Calculated properties

r²SCAN predicts that amorphous Co-Ti-B-Si (19 at.% Ti, 14 at.% B and 7 at.% Si, balance Co) (remark: a learned potential made the glass) has a harmonic specific heat at 100 K of 0.233 J/g·K, a harmonic specific heat at 150 K of 0.333 J/g·K, a harmonic specific heat at 200 K of 0.391 J/g·K, a harmonic specific heat at 250 K of 0.428 J/g·K, a harmonic specific heat at 300 K of 0.451 J/g·K and a harmonic specific heat at 400 K of 0.478 J/g·K.
r²SCAN predicts that Ca1 Ga2 S4 (space group Cccm, orthorhombic) (T = 600 K) has a median free path ℓ of the phonons that carry heat of 8.9 nm, a median vg (heat carriers) of 2.7 km s⁻¹ and a median lifetime of the phonons responsible for heat conduction of 3.0 ps.
r2SCAN+rVV10 predicts that I4/mcm W5Si3(110) on P3221 SiO2(01-11) has a shortest nearest-neighbor distance across the interface of 1.85 angstrom.
r²SCAN gives Ag1 Cu2 Pd1 Sc4 (space group R-3m, rhombohedral) a bulk modulus B of 100 GPa.
GGA-PBEsol gives As1 Ga1 In2 P2 (space group Cm, monoclinic) a mean atomic volume of 24 A^3/atom.
HSE06 gives Cs4 In1 Li1 Sn3 (space group P1, triclinic) a theoretical bandgap energy of 0.7 eV.
r2SCAN+rVV10 predicts that Ba5SnCl5 (space group C2/m) has a shortest Ba–Cl bond length of 3.18 angstrom and a shortest Ba–Sn bond length of 3.26 angstrom.
r²SCAN predicts that a (10-17)-oriented surface of Rh9 Si5 Y4 (space group R-3m, rhombohedral) has a surface energy γ of 1.8 J m-2.
r²SCAN gives Mn1 Ni1 Se2 (space group P-3m1, trigonal) a magnetic moment at the Ni site of -1.22 Bohr magnetons, a magnetic moment at the Mn site of 4.23 Bohr magnetons and a magnetic moment at the Se site of -0.08 Bohr magnetons.
r²SCAN gives Cu1 Ge2 Ru1 Y1 (space group I-4m2, tetragonal) a worst-axis resistivity scaling figure of merit ρ0 × λ of 19.8 ×10⁻¹⁶ Ω m².
r²SCAN gives La1 Mg1 Ni1 Zn2 (space group Imm2, orthorhombic) an ε2 at 3 eV excluding the intraband (Drude) term of 9.6 and an ε2 at 5 eV excluding the intraband (Drude) term of 4.9.
r2SCAN+rVV10 predicts that F4 Ge1 Zn1 (space group P-1, triclinic) has an avg. Bader vol. (Zn) of 8.8 Å^3, an avg. Bader vol. (Ge) of 17.6 Å^3 and an avg. Bader vol. (F) of 13.0 Å^3.